Calculations on MoSnPtTe$_{6}$ (Cm) with r²SCAN yield a unit cell volume of 519.6 Å³, a number of formula units Z of 2 and a volume per atom of 28.86 Å³.

With HSE, we obtain for CsAg$_{2}$ScP$_{2}$O$_{8}$ (P$\bar{3}$m1) a unit cell volume (Z = 1) of 195.6 Å³.

Calculations on AuBi3 (Pm-3m) with GGA-PBE yield a volume of the unit cell of 114.5 Å³ and a number of atoms in the cell of 4.

With MACE-MPA-0+D3(BJ) (machine-learned potential), we obtain for K$_{2}$TaNbO$_{6}$ (Fm$\bar{3}$m) a unit cell volume (40 atoms) of 519.9 Å³.

With mBEEF, we obtain for Rb$_{4}$Li$_{4}$Te$_{3}$Se (I4mm) a unit cell volume (24 atoms) of 748.6 Å³.

With r²SCAN+U, we obtain for Bi2ZnMnO6 (R3) a conventional cell volume (hexagonal axes, Z = 3) of 363.0 Å³.

With SevenNet-0 (machine-learned potential), we obtain for SrCaRu$_{2}$O$_{6}$ (Amm2) a unit cell volume of 240.0 Å³ and a number of atoms in the cell of 20.

With PET-OMat-S (machine-learned potential), we obtain for TiNbAs (P4/nmm) a unit cell volume of 100.4 Å³, a number of formula units Z of 2 and a volume per atom of 16.73 Å³.

Calculations on paraelectric lithium tantalate with LDA yield a cell volume V (hexagonal axes) of 308.7 Å³ and a number of atoms in the cell of 30.

With GGA-PBEsol, we obtain for Ta$_{3}$Zr$_{3}$GaBi$_{2}$ (P$\bar{6}$2m) (remark: doubtful: the cell's symmetry or starting geometry may have kept it from a lower structure) a unit-cell volume of 184.4 Å³ and a number of atoms in the cell of 9.

Calculations on AlMoCo6 (P-6m2) with EAM (force field) yield a unit cell volume of 98.18 Å³ and a number of formula units Z of 1.

Calculations on RaAgAu (P6$_{3}$/mmc) with r²SCAN yield a volume of the unit cell of 183.8 Å³ and a number of formula units Z of 2.

With HSE, we obtain for Zr$_{3}$W$_{2}$ (I4/mmm) a conventional cell volume (10 atoms) of 199.4 Å³ and a volume per atom of 19.94 Å³.

Calculations on CoAgSb6 (R-3) with PET-OMat-S (machine-learned potential) yield a unit cell volume (hexagonal axes, 24 atoms) of 602.6 Å³ and a volume per atom of 25.11 Å³.

With EAM (force field), we obtain for W$_{3}$Ta (Pmm2) a unit-cell volume (8 atoms) of 134.9 Å³.

With r²SCAN, we obtain for PdP (P6$_{3}$/mmc) a cell volume of 62.24 Å³ and a number of atoms in the cell of 4.